First-principles data

| Crystal | Symmetry | System | Method | Remark | Result |
|---|---|---|---|---|---|
| AuPS2 | Pm | at 300 K | r²SCAN+rVV10 | - | median phonon MFP for thermal transport 27 nm; median speed of heat-carrying phonons 3.1 km/s; thermal-conductivity-weighted median phonon lifetime 7.4 ps |
| orthorhombic Ba3AlAs3 | Cmce | - | r²SCAN+rVV10 | - | rms atomic displacement of barium per Cartesian direction at 298 K 0.115 angstrom; rms atomic displacement of aluminum per Cartesian direction at 298 K 0.102 angstrom; rms atomic displacement of arsenic per Cartesian direction at 298 K 0.111 angstrom |
| rhombohedral Y3Fe7Ni2 | R-3m | - | DFT (r2SCAN) | - | μ_Ni 0.67 Bohr magnetons |
| C6H6N4Ni | Pbcn | - | r²SCAN+rVV10 | - | formation energy from the elements -0.03 eV per atom |
| La2IrO6 | P21/c | - | DFT (r2SCAN) | - | elastic tensor component C44 52.3 GPa; elastic tensor component C55 34.4 GPa; elastic tensor component C66 48.2 GPa; elastic tensor component C15 -3.0 GPa; elastic tensor component C25 -4.9 GPa; elastic tensor component C35 11.1 GPa |
| F-43m CdSe (110)/Pnma GdAlO3 (001) interface | - | - | r²SCAN+rVV10 with HSE06 band edges | 4f levels left out | VBM of the film relative to the substrate 1.99 eV; CBM of the film relative to the substrate -3.46 eV |
| tetragonal NbPd14In | P4/mmm | - | DFT (r2SCAN) | - | unscreened plasma energy of the conduction electrons 3.88 eV; smallest principal value of unscreened ħω_p 3.52 eV; negative of the ratio of the real to the imaginary part of the permittivity at 633 nm 0.55; solar absorptance at zero transmittance 31 %; luminous transmittance of a 10 nm thick film 17 %; spectral width of the hyperbolic regime 0.00 eV |
| tetragonal MoNi2Pt9 | P4/mmm | - | DFT (r2SCAN) | - | magnetisation μ0M 0.29 T; P(EF) -20 % |
| tetragonal CaCoN | P42/mmc | for T = 300 K | DFT (r2SCAN) | - | phonon frequency at which cumulative κ_lat reaches 50% of the total 134 cm^-1; phonon frequency at which cumulative κ_lat reaches 90% of the total 317 cm^-1 |
| monoclinic KAsO2 | Cc | - | DFT (r2SCAN) | - | bulk modulus K 27 GPa |
| tetragonal LaIrIn5 | P4/mmm | - | DFT (r2SCAN) | - | intraband plasma frequency Ωp 4.7 eV; ⟨v_F²⟩^(1/2) 0.81 ×10⁶ m/s; Allen–Dynes logarithmically averaged phonon energy 11 meV; coupling-weighted RMS phonon energy 13 meV; electron-phonon coupling constant λ times mean square phonon energy 45 meV²; phonon energy at which the cumulative electron-phonon coupling λ(ω) reaches half its total 11 meV |
| Dy2UC3 | C2/m | - | DFT (r2SCAN) | - | G-modulus 88 GPa; Young's modulus 223 GPa |
| Ti2Ta2Zn | Fmmm | - | DFT (r2SCAN) | - | bulk resistivity times mean free path along the axis where the product is largest 27.1 ×10⁻¹⁶ Ω m² |
| NiSiTe | Pca21 | - | DFT (r2SCAN) | - | density of states at the Fermi level with spin-orbit coupling 0.11 per eV per atom |
| corundum (Al2O3) | - | carbon–fluorine complex (C_Al–F_O) | hybrid DFT (HSE06) | C_Al–F_O(-3) has rearranged away from the named sites; C_Al–F_O can rearrange into a lower defect | spin magnetic moment in the -3 charge state 1 Bohr magnetons |
| trigonal LaScPd2Zn2 | P-3m1 | - | DFT (r2SCAN) | - | lanthanum electric field gradient (Vzz) -3.92 ×10²¹ V/m²; EFG asymmetry parameter η at the La site 0.00; absolute value of eQV_zz/h at the lanthanum nucleus 19.5 MHz; La NQR frequency ν_NQR (highest line) 4.18 MHz; scandium electric field gradient (Vzz) 2.22 ×10²¹ V/m²; EFG asymmetry parameter η at the Sc site 0.00 |
| monoclinic KOsONCl5 | P21/m | - | r²SCAN+rVV10 | - | average Bader charge of K 0.88 e; average Bader charge of Os 1.74 e; average Bader charge of O -0.32 e; average Bader charge of N 0.19 e; average Bader charge of Cl -0.50 e |
| monoclinic Y6PtAs2S3 | C2/m | - | DFT (r2SCAN) | - | elastic tensor component C44 75.4 GPa; elastic tensor component C55 36.7 GPa; elastic tensor component C66 39.4 GPa; elastic tensor component C15 11.6 GPa; elastic tensor component C25 -8.1 GPa; elastic tensor component C35 -5.4 GPa |
| non-crystalline PTeSe (atomic ratio P:Te:Se = 5:52:43) | - | - | r²SCAN+rVV10 | a learned potential made the glass; this method failed its lab check; its conductivities tend to be low | κAF(600 K) 0.138 W/m·K |
| alpha-LiAlSi2O6 | - | - | HSEsol | - | elastic modulus C33 287 GPa; elastic modulus C44 103 GPa; elastic modulus C66 87.3 GPa |
| rhombohedral Sr4Ce3PaN8 | R-3m | - | DFT (r2SCAN) | - | ωp 0.53 eV; Fermi-surface rms average of vF 0.56 ×10⁵ m/s; bulk resistivity × electron mean free path 112 ×10⁻¹⁶ Ω m²; lowest plasma frequency ωp 0.52 eV; largest principal plasma frequency 0.56 eV; best-axis ρλ 99.2 ×10⁻¹⁶ Ω m² |
| orthorhombic GaTaO4 | Pna21 | - | DFT-PBEsol | - | mean atomic volume 10.7 Å^3/atom |
| monoclinic Li4RuTcO6 | C2 | - | DFT (r2SCAN) | - | distance to the convex hull 6 meV atom⁻¹; cohesive energy (E_coh) 4.85 eV per atom; density ρ 5.06 g/cc |
| orthorhombic Rh6Zn5As | Immm | - | DFT (r2SCAN) | - | interband ε2 at 3 eV 13; interband ε2 at 5 eV 5.2 |